Calculated properties

| crystal | space group | system | method | remark | result |
|---|---|---|---|---|---|
| tetragonal Sc4Bi2O | No. 139 | (100)-oriented surface, t_film = 6.4 Å | hybrid DFT (HSE06) | - | work function φ 3.31 eV |
| ScHfAg | C2/m | - | DFT (r2SCAN) | - | unsigned quadrupole coupling constant (QCC) of Hf 1157 MHz; highest zero-field quadrupole resonance frequency of the Hf nuclei 247 MHz; main component Vzz of the EFG tensor at Ag -3.60 ×10²¹ V/m²; quadrupole asymmetry parameter for silver 0.18 |
| trigonal HfFe8Al3 | No. 156 | - | DFT (r2SCAN) | - | Hf 5d projected DOS at the Fermi level (states/eV per Hf atom) 0.33; Fe 3d projected DOS at the Fermi level (states/eV per Fe atom) 0.52; Al 3p projected DOS at the Fermi level (states/eV per Al atom) 0.20 |
| tetragonal V2SiSb3 | No. 115 | same cell size and shape as Ti2SiSb3 | AM05 | - | electronic density of states near the Fermi level (within about 0.2 eV) 0.700 states/eV per atom |
| hexagonal perovskite Ba3MgSb2O9 | - | O-site vacancy (V_O), Wyckoff position 6h (0.52, 0.04, 0.25) | r2SCAN with HSE06 band edges | - | ZPL energy for hole capture by the +1 charge state 2.56 eV; Franck-Condon shift dFC for capture of a hole by a center of charge +1 1.43 eV; average vibrational quantum for hole capture by a center of charge +1 46 meV; Huang–Rhys factor S (lower bound, hole capture, q = +1) 31.0; classical barrier for nonradiative hole capture in charge state +1 0.22 eV; luminescence band maximum for radiative capture of a hole by the defect with charge +1 1.13 eV |
| tetragonal Nb4GaSi | No. 124 | - | DFT (r2SCAN) | - | bare Drude plasma energy 3.51 eV; lowest bare plasma energy over all polarisations 2.96 eV; energy of the lowest plasmon mode 19.43 eV; absorptance averaged over the solar spectrum in the opaque limit 41 %; fraction of daylight transmitted by a 10-nm-thick film 18 %; width of the hyperbolic frequency range 0.00 eV |
| KNa2PuBr6 | R3 | - | r2SCAN+U | - | shortest Pu–Br bond length 2.90 Å; shortest Na–Br bond length 2.92 Å; shortest K–Br bond length 3.20 Å |
| ZnGa2O4(100) (Fd-3m)/Sr3P4(110) (Fdd2) | - | - | r2SCAN+rVV10 | - | smallest cross-interface atomic separation 2.29 Å |
| SrTiO3 | R-3c | Ti on Sr's site | r2SCAN with HSE06 band edges | further charges may be stable; By its imaginary polar vibration the perfect crystal would distort at 0 K, and these numbers are for the undistorted form | (2+/+) CTL above the VBM 2.70 eV |
| tetragonal YbFeIn5 | No. 123 | - | MACE-MPA-0 (machine-learned potential) | not the ground state | V/N 23.3 Å³/atom |
| triclinic Ag7ZnGa7ReTe4S12 | No. 1 | - | DFT (r2SCAN) | - | magnetic moment per atom 0.00 μ_B/atom |
| La2Ni3Si2 | P21/c | - | DFT (r2SCAN) | - | mean interband ε″ (800–2500 nm) 40 |